Calculated properties

crystal & symmetry & theory & energy above hull (E_hull) [meV per atom] & E_coh per atom [eV atom⁻¹] & DOS(EF) [per eV per atom] & bare Sommerfeld coefficient [mJ/(mol K²)] & mass density [g/cm3] \\
\hline
MnPd5Cu6 & Immm & DFT-r2SCAN & 44 & 4.09 & 0.29 & 8.3 & 10.1 \\
hexagonal BaCuP (barium copper phosphide) & P6_3/mmc & DFT-r2SCAN & 0.0 & 3.99 & 0.11 & 0.75 & 5.50 \\